r²SCAN gives β-Sn2P2O7 (space group P-1) an electron effective mass m* of 1.10 mₑ.

r²SCAN+rVV10 and HSE06 gives orthorhombic K₂MnS₂ (space group No. 72) a wavenumber of the most intense infrared band of 257 cm^-1, a highest infrared intensity among the vibrational modes of 333 km/mol, a total intensity of the IR-active modes of 955 km/mol and a maximum polar-mode LO frequency ωLO of 330 cm^-1.

r²SCAN+rVV10 gives orthorhombic CsHoSiS₄ (space group No. 19) an rms vibrational amplitude of Cs in the a direction at 298 K of 0.211 angstrom, an rms displacement of Cs along the b axis at 298 K of 0.139 angstrom, an rms displacement of Cs along c at 298 K of 0.124 angstrom, an rms vibrational amplitude of Ho in the a direction at 298 K of 0.098 angstrom, an rms displacement of Ho along the b axis at 298 K of 0.100 angstrom and an rms displacement of Ho along c at 298 K of 0.110 angstrom.

r²SCAN gives hexagonal LaRhZn (space group No. 189) an imaginary dielectric function ε2 (interband only) at 0.5 eV of 67, an imaginary dielectric function ε2 (interband only) at 0.75 eV of 54, an imaginary dielectric function ε2 (interband only) at 1 eV of 45, an imaginary dielectric function ε2 (interband only) at 1.25 eV of 37, an imaginary dielectric function ε2 (interband only) at 1.5 eV of 24 and an imaginary dielectric function ε2 (interband only) at 2 eV of 21.

r²SCAN shifted to the HSE06 gap gives monoclinic Rb₃CoRh₂Se₆ (space group No. 12) a n(0) of 3.06, a high-frequency dielectric constant ε∞ of 9.38, a n(589 nm) of 4.30, a static electronic birefringence of 0.641, an optical anisotropy Δn (589 nm) of 1.769 and an E_onset (direct absorption, α = 1/μm) of 1.88 eV.

r²SCAN with hybrid band edges predicts that an a-Lu₀.₈Al₀.₂O₁.₅/gallium nitride gate stack (remark: a learned potential made the glass) has a ΔEv (barrier for holes) of 1.271 eV.

r²SCAN+rVV10 predicts that K3Sc3HfSe8 (space group R-3m) has a distance to the convex hull of 1 meV/atom, an energy of cohesion of 4.75 eV/atom, a crystallographic density Dx of 4.36 g/cc and a heat of formation with spin-orbit effects included of -1.830 eV/atom.

r²SCAN predicts that rhombohedral EuPaP₂ (space group No. 166) has a volume-specific absorption cross-section σ_abs/V of a small sphere in H₂O (400–700 nm) of 12 μm²/μm³ and a volume-specific absorption cross-section σ_abs/V of a small sphere in H₂O (700–1350 nm) of 8.8 μm²/μm³.

r²SCAN with spin–orbit coupling gives electrons in LaB2C2 (space group P4/mbm) (remark: The undoped crystal's own electrons and holes change the coefficient by 10 μV/K or more up to 10²¹ per cm³ at 300 K, up to 10²¹ at 600 K and up to 10²¹ at 900 K, and the second set's often at heavier doping and lower temperature too. Those values hang on the overlap, and on giving electrons and holes the same relaxation time. r2SCAN can close a real gap) a thermoelectric power at 600 K and a carrier density of 1e+18 cm⁻³ of -8 μV K⁻¹, a thermoelectric power at 600 K and a carrier density of 1e+19 cm⁻³ of -8 μV K⁻¹, a thermoelectric power at 600 K and a carrier density of 1e+20 cm⁻³ of -7 μV K⁻¹ and a thermoelectric power at 600 K and a carrier density of 1e+21 cm⁻³ of -7 μV K⁻¹.

v2-sregTM gives the (101) surface of Nb2Cu (space group I4/mcm) (9.5 Å film) a WF of 4.23 eV.

r²SCAN+rVV10 shifted to the HSE06 gap gives triclinic C₂₆H₂₀B₂Cl₂N₄O₄ (space group No. 2) a computed energy difference ΔE (absorption onset minus band gap) of 0.03 eV, an E_onset (direct absorption, α = 10/μm) of 2.91 eV, a direct-transition absorption coefficient α(589 nm) of 1.1 per μm and a η_max of an ideal 0.5 μm thick solar cell (direct transitions only) of 20.6 %.

PET-OMAD-S (machine-learned potential) predicts that YAgZn (space group P-6m2) has an enthalpy of formation of -0.35 eV/atom.